Simulation summary

1. alpha-quartz-type FePO4 (P3121, trigonal): r²SCAN+U unit cell volume (18 atoms) 249.1 Å³
2. tetragonal Hf2Pt2AlSb (I-42d, tetragonal): r2SCAN meta-GGA unit cell volume 489.8 Å³, number of formula units Z 4
3. SrRhCoSn2 (P4/nmm): PET-OMat-S (machine-learned potential) cell volume V 216.3 Å³, number of atoms in the cell 10, volume per atom 21.63 Å³
4. Pb2TiSnO6 (Fm-3m): DFT (PBE) volume of the unit cell 528.3 Å³, number of formula units Z 4
5. Ag9Li (P4/mmm): SOGGA unit-cell volume 161.6 Å³, number of atoms in the cell 10, volume per atom 16.16 Å³
6. AlRu (R-3m): PET-MAD-S 1.6 (machine-learned potential) unit-cell volume (hexagonal axes) 79.45 Å³, number of formula units Z 3
7. Al2InB2As5 (Cm): r²SCANh volume of the unit cell (20 atoms) 393.1 Å³, volume per atom 19.65 Å³
8. Au2PdIn3Sn6 (Cm): DFT (PBEsol) unit cell volume 596.8 Å³, number of formula units Z 2